Crystal & Space group & Theory & Real part of the dielectric function at 633 nm & Imaginary relative permittivity (2nk) at 633 nm \\
\hline
Sr2RhPd3In4 & P-4m2 & DFT-r2SCAN & -11 & 11 \\
VCrFeGe & F-43m & DFT-r2SCAN & 31 & 28 \\
Sc4Ni2Sn5 & P2/m & DFT-r2SCAN & -4.7 & 25 \\
Ba2MgAu4Al3 & P-4m2 & DFT-r2SCAN & -9.3 & 16 \\